DFT results

At the r2SCAN meta-GGA level, Fe3Co3Pt2 (Pmm2) shows a cell volume (8 atoms) of 102.2 Å³.
At the DFT (PBEsol) level, TiO2 (P63/mmc) shows a volume of the conventional unit cell of 291.1 Å³ and a number of formula units Z of 4.
According to PBE+U, Na4CuCoF8 (I4/mcm) has a unit-cell volume of 766.6 Å³ and a number of atoms in the cell of 56.
At the r2SCAN meta-GGA level, La3GaOS5 (Pnma) shows a unit cell volume (Z = 4) of 880.4 Å³.
At the DFT-LDA level, CoZrSi2 (Pmn21) shows a unit-cell volume (Z = 2) of 109.0 Å³ and a volume per atom of 13.63 Å³.
At the r2SCAN+rVV10 level, Ba2LaInTe5 (Cmc21) shows a unit cell volume (Z = 4) of 1348 Å³ and a volume per atom of 37.44 Å³.
At the r2SCAN meta-GGA level, wurtzite GaP shows a volume of the conventional unit cell of 81.01 Å³, a number of formula units Z of 2 and a volume per atom of 20.25 Å³.
According to HISS, Zr3SiN (Cmcm) has a conventional cell volume (20 atoms) of 326.9 Å³.
At the rMS-RPBEl level, Cu2O (Fm-3m) shows a unit cell volume of 135.4 Å³ and a number of formula units Z of 4.
At the DFT (PBE) level, Pt4SiGe3 (Pm) shows a unit cell volume of 132.9 Å³ and a number of formula units Z of 1.
According to DFT (PBEsol), δ-Al3Ni2 (P-3m1) has a unit cell volume of 67.44 Å³, a number of formula units Z of 1 and a volume per atom of 13.49 Å³.
According to r2SCAN meta-GGA, AuZn5 (F-43m) has a volume of the conventional unit cell of 352.7 Å³ and a number of atoms in the cell of 24.